Calculated properties

## orthorhombic CuLaSrN₂ [Cmcm]
r2SCAN results
M_tot per f.u.: 0.00 Bohr magnetons

## tetragonal Pt₂LaSi₂ [P4/nmm]
PBE results
M_tot per f.u.: 0.00 Bohr magnetons

## triclinic CoRbSeCl₆ [P1]
r²SCAN+U+rVV10 results
M_tot per f.u.: 0.00 Bohr magnetons

## RaPdP [P21/c]
PBEsol results
M_tot per f.u.: 0.00 Bohr magnetons